{"compound": "NbPtSi", "space_group": "Pnma", "method": "Eliashberg theory (on r2SCAN's linear response, with PBEsol's spin-orbit correction)", "ξ0 (clean limit, r2SCAN + any SOC correction) [nm]": 48, "product λ⟨ω²⟩ of EPC constant and mean square phonon frequency in r2SCAN, with any SOC correction [meV²]": 225, "Allen–Dynes logarithmic average frequency [meV]": 12.8}